Computed values

[PET-OMAD-S+D3(BJ) (machine-learned potential)] kesterite-type Cu2ZnSnSe4: cell volume V (16 atoms) = 349.7 Å³, volume per atom = 21.86 Å³
[WC] LaGa2 intermetallic (P6/mmm): cell volume V (3 atoms) = 69.50 Å³
[r²SCAN] platinum titanium silicide (Pt2TiSi) (Pnma): volume of the conventional unit cell (16 atoms) = 243.0 Å³, volume per atom = 15.19 Å³
[PBE] CuIn intermetallic (P3m1): conventional cell volume (Z = 2) = 75.98 Å³
[r²SCAN] indium aluminum gallium arsenide (In2Al3Ga3As8) (C2): unit-cell volume = 773.2 Å³, number of atoms in the cell = 32
[LDA] Cu3SbTe4 (P-43m): volume of the unit cell = 212.2 Å³, number of formula units Z = 1, volume per atom = 26.53 Å³
[r²SCAN] HfTiSi2Ge2 (P2): cell volume = 190.6 Å³, number of atoms in the cell = 12
[rev-vdW-DF2] HfZr2 (P-6m2): unit cell volume = 67.89 Å³, number of formula units Z = 1